crystal, space group, system, functional, remark, result, lab value
La7Mo7O30, R-3, -, r2SCAN+U, -, mean net atomic charge of La from Bader analysis 2.25 e; mean net atomic charge of Mo from Bader analysis 2.74 e; mean net atomic charge of O from Bader analysis -1.16 e, -
CuMn2InSe4, I-42m, for T = 300 K, r2SCAN+rVV10, -, κ_L along a in a single 100 nm grain 2.7 W/(m·K); lattice thermal conductivity κ_L of an individual 100 nm crystallite along the b axis 2.7 W/(m·K); lattice contribution to the thermal conductivity along c within one grain of size 100 nm 2.6 W/(m·K), -
ScPd5Al2, I4/mmm, -, DFT-r2SCAN, -, Sc 3d projected DOS at the Fermi level (states/eV per Sc atom) 0.24; Pd 4d projected DOS at the Fermi level (states/eV per Pd atom) 0.15; Al 3p projected DOS at the Fermi level (states/eV per Al atom) 0.25, -
InGa3N4, Cm, -, DFT-r2SCAN, -, shear modulus 92 GPa; tensile modulus 235 GPa, -
Mg2In2Se5, P-3m1, Li(Mg) defect, DD-RSH-CAM, -, (-1/+1) transition level above the valence band 0.69 eV; (-1/+1) transition level below the conduction band 1.18 eV, -
hafnium zirconate, I41md, -, DFT-r2SCAN, -, atomization energy per atom with SOC 7.56 eV/atom, -
Mg2(BO3)F, Pnma, "O vacancy, site 4c at 0.03 0.25 0.86", r2SCAN with HSE06 band edges, further charges may be stable, number of unpaired electrons in the +2 charge state 0.00; number of unpaired electrons in the +1 charge state 1; number of unpaired electrons in the 0 charge state 0.00; number of unpaired electrons in the -1 charge state 1; number of unpaired electrons in the -2 charge state 0.00, -
cubic caesium silver bismuth bromide, -, -, rev-vdW-DF2, -, bulk modulus B 26 GPa, bulk modulus = 27.3 GPa